Formula & Symmetry & System & Theory & n-type Seebeck coefficient S (CRTA, n = 10²¹ cm⁻³, T = 600 K) [μV K⁻¹] & Inertial (conductivity) effective mass at 10²¹ electrons/cm³ and 600 K [m_e] & Nv*K* at 600 K for an electron density of 10²¹ cm⁻³ & Power factor S²σ at optimal electron doping at 600 K for a relaxation time of 10 fs [μW/(cm K²)] & Maximum n-type power factor along the best axis at 600 K (τ = 10 fs) [μW/(cm K²)] & n-type PF_best/PF_worst at 600 K and the optimal doping for the best axis \\
\hline
Co2Ge3Te3 & R-3 & temperature: 600, bands: hse06, doping: 21 & Boltzmann transport at a constant relaxation time (r2SCAN's bands fitted to HSE06's, with spin-orbit coupling) & -162 & 1.15 & 5.1 & 64.7 & 66.1 & 1.1 \\